crystal & space group & functional & remark & result & observed \\
\hline
C14H14N12O6Zn & P-1 & r2SCAN+rVV10 & - & energy above hull 254 meV/atom; cohesive energy 4.86 eV/atom; density 1.90 g/cm³ & - \\
CsBaPTe4 & P2_1/m & r2SCAN+rVV10 & - & energy above hull 60 meV/atom; cohesive energy 3.26 eV/atom; density 4.83 g/cm³; formation energy with spin-orbit coupling -0.897 eV/atom & - \\
C15H8Co2MoO8 & P-1 & r2SCAN+rVV10 & - & energy above hull 350 meV/atom; cohesive energy 5.46 eV/atom; density 2.21 g/cm³ & - \\
CoSb(PO4)2 & P-1 & r2SCAN+U & - & energy above hull 60 meV/atom; density 4.11 g/cm³; formation energy with spin-orbit coupling -2.041 eV/atom & - \\
C10H12F6FeN4O6S2 & P-1 & r2SCAN+rVV10 & - & energy above hull 330 meV/atom; cohesive energy 4.51 eV/atom; density 1.86 g/cm³ & - \\
protactinium(IV) chloride & I4_1/amd & r2SCAN+rVV10 & - & energy above hull 0.0 meV/atom; cohesive energy 4.72 eV/atom; density 4.71 g/cm³; formation energy with spin-orbit coupling -2.291 eV/atom & density 4.72 g/cm³ (298 K), formation enthalpy -1043.1 kJ/mol, or -2.1622 eV/atom (298 K) \\
MgTiRhGa & F-43m & DFT (r2SCAN) & - & energy above hull 65 meV/atom; cohesive energy 4.23 eV/atom; density 6.82 g/cm³ & - \\
CsPbI2Br & I4/mcm & r2SCAN+rVV10 & - & energy above hull 48 meV/atom; cohesive energy 2.90 eV/atom; density 4.87 g/cm³; formation energy with spin-orbit coupling -1.190 eV/atom & - \\
Rb2NbBr2Cl4 & I4/mmm & r2SCAN+rVV10 & - & energy above hull 0.0 meV/atom; cohesive energy 3.70 eV/atom; density 3.58 g/cm³ & - \\
Rb5LaMo4O16 & P2/m & DFT (r2SCAN) & - & energy above hull 0.0 meV/atom; cohesive energy 5.35 eV/atom; density 4.21 g/cm³ & - \\
C17H17I2N2P & P-1 & r2SCAN+rVV10 & - & energy above hull 229 meV/atom; cohesive energy 4.79 eV/atom; density 1.99 g/cm³; formation energy with spin-orbit coupling 0.002 eV/atom & - \\
KNaCuF6 & P312 & DFT (r2SCAN) & - & energy above hull 39 meV/atom; cohesive energy 3.36 eV/atom; density 2.77 g/cm³ & - \\
KSbS2 & P2/c & r2SCAN+rVV10 & - & energy above hull 0.0 meV/atom; cohesive energy 3.33 eV/atom; density 3.29 g/cm³; formation energy with spin-orbit coupling -0.860 eV/atom & KSbS2 (C2/c): density 3.19 g/cm³ (direct density measurement) \\
Rb3DyTa2O8 & P-3m1 & DFT (r2SCAN) & 4f levels left out & energy above hull 21 meV/atom; density 5.75 g/cm³; formation energy with spin-orbit coupling -2.895 eV/atom & - \\
C14S4F8 & P2_1/c & r2SCAN+rVV10 & - & energy above hull 339 meV/atom; cohesive energy 5.34 eV/atom; density 2.15 g/cm³ & - \\
TlVTeO6 & P312 & DFT (r2SCAN) & - & energy above hull 72 meV/atom; cohesive energy 4.45 eV/atom; density 5.71 g/cm³; formation energy with spin-orbit coupling -1.523 eV/atom & - \\
CsRu(SO4)2 & C2/m & DFT (r2SCAN) & - & energy above hull 0.0 meV/atom; cohesive energy 4.47 eV/atom; density 3.86 g/cm³ & - \\
MnCrGeO6 & P4_2nm & r2SCAN+U & - & energy above hull 21 meV/atom; density 5.44 g/cm³ & - \\
KBaMoF6 & P-31c & r2SCAN+U & - & energy above hull 44 meV/atom; density 4.12 g/cm³ & - \\
Ba2CrZrO6 & I4/mmm & r2SCAN+U & - & energy above hull 46 meV/atom; density 6.40 g/cm³ & - \\
Cs2Pr2NpSe6 & C2/m & r2SCAN+rVV10 & 4f levels left out & energy above hull 15 meV/atom; density 5.18 g/cm³; net moment without 4f moments 0.00 μB per formula unit & - \\
K2GeF6 & P63mc & DFT (r2SCAN) & - & energy above hull 0.0 meV/atom; cohesive energy 4.20 eV/atom; density 3.38 g/cm³ & K2GeF6 (cubic, Fm-3m): density 3.01 g/cm³ \\
C16H20CaO12P2 & P-1 & r2SCAN+rVV10 & - & energy above hull 120 meV/atom; cohesive energy 4.99 eV/atom; density 1.73 g/cm³ & - \\
Ba2PuTiO6 & Fm-3m & DFT (r2SCAN) & - & energy above hull 21 meV/atom; cohesive energy 6.26 eV/atom; density 7.52 g/cm³; formation energy with spin-orbit coupling -3.375 eV/atom & - \\
Li3Bi2PuS6 & C2/m & DFT (r2SCAN) & - & energy above hull 3 meV/atom; cohesive energy 3.72 eV/atom; density 5.60 g/cm³; formation energy with spin-orbit coupling -1.134 eV/atom & - \\
Li8ThSe6 & R-3 & DFT (r2SCAN) & - & energy above hull 3 meV/atom; cohesive energy 3.80 eV/atom; density 4.11 g/cm³; formation energy with spin-orbit coupling -1.546 eV/atom & - \\
Na4Pt3RhO8 & C2/m & DFT (r2SCAN) & - & energy above hull 78 meV/atom; cohesive energy 4.23 eV/atom; density 7.77 g/cm³; formation energy with spin-orbit coupling -1.137 eV/atom; cohesive energy with spin-orbit coupling 4.12 eV/atom & - \\
C14H10O5 & P-1 & r2SCAN+rVV10 & - & energy above hull 232 meV/atom; cohesive energy 5.34 eV/atom; density 1.68 g/cm³ & - \\
Ba2YGaS5 & Cmc2_1 & r2SCAN+rVV10 & - & energy above hull 21 meV/atom; cohesive energy 5.09 eV/atom; density 4.21 g/cm³ & - \\
rubidium thiobarbiturate & C2/m & DFT (r2SCAN) & - & energy above hull 78 meV/atom; cohesive energy 4.93 eV/atom; density 2.25 g/cm³ & - \\
BGGSe & C2/c & r2SCAN+rVV10 & - & energy above hull 98 meV/atom; cohesive energy 3.75 eV/atom; density 4.63 g/cm³ & BaGa2GeSe6 (trigonal, R3): density 5.201 g/cm³ (X-ray density) \\
C16H14O5 & P-1 & r2SCAN+rVV10 & - & energy above hull 265 meV/atom; cohesive energy 5.09 eV/atom; density 1.51 g/cm³ & - \\